## YCu<sub>4</sub>ZnGa<sub>2</sub> (R-3m, No. 166)
r²SCAN results
reflectance trough wavelength: 410 nm
dip reflectance: 42 %

## Co<sub>3</sub>V(PO<sub>4</sub>)<sub>4</sub> (Pm, No. 6)
r²SCAN+U results
bulk-to-shear modulus ratio: 1.24
longitudinal wave speed c<sub>L</sub>: 6.08 km/s
shear-wave speed c<sub>s</sub>: 3.79 km/s
average speed of sound: 4.18 km/s
Debye temperature (Θ<sub>D</sub>): 555 K
minimum phonon thermal conductivity: 1.5 W/mK